DFT results

r²SCAN gives triclinic Ca4ZrN4 in P-1 a volume of the unit cell of 305.3 Å³ and a number of formula units Z of 2. GGA-PBEsol gives monoclinic TiNbGe2Si2 in C2 a volume of the unit cell (12 atoms) of 178.8 Å³. HSE gives hexagonal La6InSn2 in P-62m a volume of the unit cell of 305.5 Å³ and a number of atoms in the cell of 9. PET-OMat (a learned potential that was trained on PBE), at its own relaxed structure and not DFT's predicts that TmAu3 in Pmmn has a volume of the unit cell of 157.1 Å³ and a number of formula units Z of 2. HSE gives cubic LiRbKAs in F-43m a volume of the unit cell of 521.7 Å³ and a number of atoms in the cell of 16. r²SCAN predicts that rhombohedral NiMnTc2O6 in R3 has a volume of the unit cell (hexagonal axes) of 322.5 Å³ and a number of atoms in the cell of 30. GGA-PBEsol gives CaCu2As2 in P4/nmm a volume of the unit cell (Z = 2) of 171.9 Å³. r2SCAN+rVV10 predicts that orthorhombic Sr2GaAl in Amm2 has a volume of the unit cell of 256.6 Å³, a number of formula units Z of 2 and a volume per atom of 32.07 Å³. EAM (force field) gives omega-titanium a volume of the unit cell (3 atoms) of 54.32 Å³. GGA-PBEsol predicts that orthorhombic K2BrCl in Cmmm has a volume of the unit cell of 755.5 Å³ and a number of formula units Z of 4. TM predicts that Zr3Ir2RhAl3 in P-62m has a volume of the unit cell of 153.4 Å³, a number of atoms in the cell of 9 and a volume per atom of 17.04 Å³. HSE predicts that orthorhombic Cd3Hg2S4Te in Imm2 has a volume of the unit cell of 548.5 Å³ and a number of formula units Z of 2. HSE gives tetragonal CuBe18BSe20 in P-42m a volume of the unit cell (Z = 1) of 682.4 Å³. r²SCAN predicts that rhombohedral Na4BaP2 in R-3m has a volume of the unit cell (hexagonal axes) of 530.5 Å³, a number of formula units Z of 3 and a volume per atom of 25.26 Å³. LDA predicts that L12 TaCo3 in Pm-3m has a volume of the unit cell of 45.13 Å³, a number of atoms in the cell of 4 and a volume per atom of 11.28 Å³. r²SCAN predicts that Ti4VSi3 in P-31m has a volume of the unit cell of 236.2 Å³, a number of atoms in the cell of 16 and a volume per atom of 14.76 Å³.